KNaHgGe (space group P2<sub>1</sub>/m); r2SCAN+rVV10; unit cell volume (Z = 2) 230.8 Å³; volume per atom 28.85 Å³
D024 TiPd<sub>3</sub>; LAK; unit cell volume 250.6 Å³; number of atoms in the cell 16